Computed values

r2SCAN+rVV10 shifted to the HSE06 gap predicts that CsRbTlSb [Imm2, No. 44] has a calculated absorption onset relative to the band gap of 0.65 eV, a direct absorption onset at α = 10 μm⁻¹ of 1.26 eV, a direct contribution to the absorption coefficient at 589 nm of 26 per μm and a limiting efficiency of a 0.5-micrometre-thick solar cell based on the direct absorption spectrum of 3.6 %. r2SCAN+rVV10 gives Pb$_{2}$SnAs$_{2}$S$_{6}$ [P-3, No. 147] an EFG V$_{zz}$ (Pb) of -0.93 ×10²¹ V/m², a (V$_{xx}$ − V$_{yy}$)/V$_{zz}$ at the Pb site of 0.00, an EFG V$_{zz}$ (Sn) of -0.75 ×10²¹ V/m², a (V$_{xx}$ − V$_{yy}$)/V$_{zz}$ at the Sn site of 0.00, an EFG V$_{zz}$ (As) of -18.6 ×10²¹ V/m² and a (V$_{xx}$ − V$_{yy}$)/V$_{zz}$ at the As site of 0.00. HSE03 predicts that the (311) surface plane of PtAg$_{3}$ [Pm-3m, No. 221] (6.0 Å thin film) has a calculated bandgap energy of 0.00 eV. hybrid DFT (HSE06) predicts that CoPd$_{2}$Ni$_{2}$ [I4mm, No. 107] has a calculated bandgap energy of 0.00 eV. DFT (r2SCAN) gives neutral interstitial O (O$_{\mathrm{i}}$) in Nb$_{2}$Rh$_{3}$Ni$_{3}$ [Pmmm, No. 47] (periodic cell with 32 atoms) a N(E) within ~0.4 eV of E$_{F}$ of 0.601 states/eV per atom. DFT (r2SCAN) predicts that CaV2O6 [C2/m] (-1% uniaxial strain along [001]) has a lowest zone-center optical phonon frequency (negative if imaginary) of 114.8 cm-1, a mean high-frequency relative permittivity of 3.746 and a static refractive index n(0) averaged over directions of 1.935. rVV10 gives ZrTiPtSe$_{6}$ [P3m1, No. 156] a lowest zone-center optical phonon frequency (negative if imaginary) of 23.35 cm-1. r2SCAN with HSE06 band edges predicts that substitutional Zr on the Y site (ZrY) in yttrium fluoride [P-3c1, No. 165] has a (+1/0) charge transition level above the VBM of 7.18 eV, a (+1/0) charge transition level below the CBM of 2.84 eV, a (0/-1) charge transition level above the VBM of 8.47 eV, a (0/-1) charge transition level below the CBM of 1.55 eV, a (-1/-2) charge transition level above the VBM of 8.77 eV and a (-1/-2) charge transition level below the CBM of 1.25 eV. hybrid DFT (HSE06) gives Ca2AuAs [Fm-3m] a calculated bandgap energy of 0.38 eV. r2SCAN+rVV10 predicts that the (010) surface plane of Sr$_{2}$Au$_{2}$Bi [Cmmm, No. 65] (terminated by half a layer of Bi, with Sr beneath) has a surface energy σ of 0.80 J/m2. r2SCAN+rVV10 gives B$_{2}$O$_{3}$-SiO$_{2}$ glass (34.2 mol% B$_{2}$O$_{3}$, balance SiO$_{2}$) (remark: a learned potential made the glass) a density of 2.064 g/cm³, a modulus of elasticity in tension of 38.600 GPa, a ⟨CN_cation⟩ of 3.481, a mean bond length of 1.509 Å and an energy of formation of -2.747 eV/atom. r2SCAN+SOC predicts that valence-band holes in Ba$_{2}$Cu$_{2}$O$_{5}$ [Pna2$_{1}$, No. 33] (remark: The undoped crystal's own electrons and holes change the coefficient by 10 μV/K or more up to 10¹⁹ per cm³ at 900 K, and the second set's often at heavier doping and lower temperature too. Those values, of which some even have their sign reversed, hang on the gap, and on giving electrons and holes the same relaxation time. r2SCAN usually makes a gap too narrow; The holes are so heavy that they may hop rather than move in bands, which the calculation assumes) has a maximum S²σ/τ at 300 K of 6.2 ×10¹⁰ W/(m K² s). DFT (r2SCAN) gives Ca$_{2}$PdWO$_{6}$ [P2$_{1}$/c, No. 14] a maximum local magnetic moment of 1.22 μB, a net magnetization of 0.00 T and a min(E$_{non}$-FM) − E$_{FM}$ of -68 meV per magnetic atom. r2SCAN+SOC gives a neutral C interstitial in SrW4O12 [Im-3m] (34-atom cell, from the pure elements) (remark: doubtful: it includes the strain energy of another functional's geometry) an E$_{form}$ of 9.26 eV. hybrid DFT (HSE06) predicts that substitutional Zr on the La site (ZrLa) in La$_{0.1818}$Si$_{0.1818}$O$_{0.6364}$ glass (average over sites) (remark: this method missed its lab check; a learned potential made the glass; only 1 of 6 sites gave a value) has a vertical (Franck–Condon) +1 → 0 transition level above the VBM of 5.51 eV, a vertical transition level (+1 → 0), depth below the conduction band minimum of 0.02 eV, a vertical (Franck–Condon) 0 → -1 transition level above the VBM of 5.97 eV and a vertical transition level (0 → -1), depth below the conduction band minimum of -0.21 eV. hybrid DFT (HSE06) predicts that the (111) surface plane of Cu$_{2}$CdGeSe$_{2}$S$_{2}$ [Fmm2, No. 42] (terminated by half a layer of Cd, with S beneath, from the bulk band edges) has a VBM depth below vacuum of 5.82 eV.